Within DFT (r2SCAN), monoclinic ZnAgY [C2/m] is found to have a field gradient Vzz (Y) of -1.59 ×10²¹ V/m², a field gradient's asymmetry (Y) of 0.84, a field gradient Vzz (Ag) of 10.4 ×10²¹ V/m², a field gradient's asymmetry (Ag) of 0.34, a field gradient Vzz (Zn) of 4.99 ×10²¹ V/m² and a field gradient's asymmetry (Zn) of 0.08.

CsTl2AgBr4 [Cmcm] was studied in r²SCAN+rVV10, where its field gradient Vzz (Cs) equals -0.71 ×10²¹ V/m², its field gradient's asymmetry (Cs) equals 0.77, its quadrupole coupling size (Cs) equals 0.059 MHz, its highest NQR line (Cs) equals 0.012 MHz, its field gradient Vzz (Tl) equals 1.94 ×10²¹ V/m² and its field gradient's asymmetry (Tl) equals 0.44.

orthorhombic CuLuPbSe2S [Cmcm] was studied in DFT (r2SCAN), where its field gradient Vzz (Pb) equals -7.20 ×10²¹ V/m², its field gradient's asymmetry (Pb) equals 0.23, its field gradient Vzz (Lu) equals -4.54 ×10²¹ V/m², its field gradient's asymmetry (Lu) equals 0.37, its quadrupole coupling size (Lu) equals 383 MHz and its highest NQR line (Lu) equals 81.0 MHz.

Within DFT (r2SCAN), orthorhombic Au2LaSr [Amm2] is found to have a field gradient Vzz (Sr) of -2.22 ×10²¹ V/m², a field gradient's asymmetry (Sr) of 0.43, a quadrupole coupling size (Sr) of 16.3 MHz, a highest NQR line (Sr) of 2.68 MHz, a field gradient Vzz (La) of 2.80 ×10²¹ V/m² and a field gradient's asymmetry (La) of 0.94.

hexagonal GaMnMoC [P6_3mc] was studied in DFT (r2SCAN), where its field gradient Vzz (C) equals 0.37 ×10²¹ V/m² and its field gradient's asymmetry (C) equals 0.00.

Within r²SCAN+rVV10, C10H6Br2Cl2CuF2N2 [P21/c] is found to have a field gradient Vzz (Cu) of -4.99 ×10²¹ V/m², a field gradient's asymmetry (Cu) of 0.23, a quadrupole coupling size (Cu) of 26.5 MHz, a highest NQR line (Cu) of 13.4 MHz, a field gradient Vzz (N) of -5.55 ×10²¹ V/m² and a field gradient's asymmetry (N) of 0.17.

cubic Zn2Ta [Fd-3m] was studied in DFT (r2SCAN), where its field gradient Vzz (Ta) equals 0.00 ×10²¹ V/m², its field gradient Vzz (Zn) equals 4.80 ×10²¹ V/m², its field gradient's asymmetry (Zn) equals 0.00, its quadrupole coupling size (Zn) equals 14.2 MHz and its highest NQR line (Zn) equals 4.25 MHz.

orthorhombic CrMgBO4 [Pnma] was studied in r²SCAN+U, where its field gradient Vzz (Mg) equals 1.11 ×10²¹ V/m², its field gradient's asymmetry (Mg) equals 0.24, its quadrupole coupling size (Mg) equals 5.35 MHz, its highest NQR line (Mg) equals 1.59 MHz, its field gradient Vzz (Cr) equals -3.33 ×10²¹ V/m² and its field gradient's asymmetry (Cr) equals 0.83.

monoclinic SnPuCsTe3 [P2_1/m] was studied in r²SCAN+rVV10, where its field gradient Vzz (Cs) equals -4.86 ×10²¹ V/m², its field gradient's asymmetry (Cs) equals 0.20, its quadrupole coupling size (Cs) equals 0.403 MHz, its highest NQR line (Cs) equals 0.086 MHz, its field gradient Vzz (Sn) equals -9.58 ×10²¹ V/m² and its field gradient's asymmetry (Sn) equals 0.41.

triclinic Sn2MnBaF8 [P-1] was studied in r²SCAN+U+rVV10, where its field gradient Vzz (Ba) equals -7.09 ×10²¹ V/m², its field gradient's asymmetry (Ba) equals 0.48, its quadrupole coupling size (Ba) equals 40.5 MHz, its highest NQR line (Ba) equals 21.0 MHz, its field gradient Vzz (Mn) equals 7.85 ×10²¹ V/m² and its field gradient's asymmetry (Mn) equals 0.24.

Within DFT (r2SCAN), monoclinic SnMnAc2S6 [P2_1/c] is found to have a field gradient Vzz (Sn) of 6.58 ×10²¹ V/m² and a field gradient's asymmetry (Sn) of 0.24.

Within DFT (r2SCAN), tetragonal IrNi2 [I4/mmm] is found to have a field gradient Vzz (Ni) of -2.21 ×10²¹ V/m², a field gradient's asymmetry (Ni) of 0.00, a quadrupole coupling size (Ni) of 8.67 MHz and a highest NQR line (Ni) of 4.33 MHz.